DFT results

| Formula | Space group | Method | Result |
|---|---|---|---|
| GeTiO$_3$ | R$\bar{3}$ | DFT-LDA | cell volume V (hexagonal axes) 391.2 Å³; number of formula units Z 6 |
| elpasolite Rb$_2$NaSmF$_6$ | - | r2SCAN meta-GGA | cell volume V (Z = 4) 716.4 Å³ |
| perovskite KMgF$_3$ | - | r2SCAN0 | cell volume V (5 atoms) 61.90 Å³ |
| TaMoN | P4/nmm | DFT (PBEsol) | cell volume V 72.82 Å³; number of formula units Z 2; volume per atom 12.14 Å³ |
| Y4InN5 | P3m1 | r2SCAN meta-GGA | cell volume V (Z = 8) 1190 Å³ |
| ordered BeCl$_{1.5}$I$_{0.5}$ | Cm | DFT-LDA | cell volume V 288.9 Å³; number of atoms in the cell 12 |
| Ta3TiSi4 | Cmc21 | PET-OMAD-S (machine-learned potential) | cell volume V (32 atoms) 476.4 Å³ |
| MgSO4 | I-4 | HSEsol | cell volume V (Z = 2) 209.5 Å³ |
| CaPd | Pm$\bar{3}$m | BEEF-vdW | cell volume V 45.52 Å³; number of atoms in the cell 2; volume per atom 22.76 Å³ |
| Cu$_2$ZnGeTe$_4$ | I$\bar{4}$2m | SOGGA | cell volume V 420.3 Å³; number of formula units Z 2 |
| Sb$_2$Se$_3$ | R$\bar{3}$c | r2SCAN+rVV10 | cell volume V (hexagonal axes) 893.1 Å³; number of atoms in the cell 30 |
| In$_4$SnC$_2$Se | P$\bar{6}$m2 | DFT-LDA | cell volume V 148.2 Å³; number of atoms in the cell 8 |
| ordered RbCl$_{0.8}$I$_{0.2}$ | I4/mmm | DFT (PBEsol) | cell volume V (20 atoms) 764.3 Å³ |
| LiSc2Ga | Fm-3m | r2SCAN meta-GGA | cell volume V 305.8 Å³; number of atoms in the cell 16 |
| Ba$_3$Ca$_3$InBiO$_2$ | P$\bar{4}$m2 | LAK | cell volume V 293.9 Å³; number of formula units Z 1 |
| Sr4TiN4 | P-43m | HSEsol | cell volume V 154.8 Å³; number of formula units Z 1 |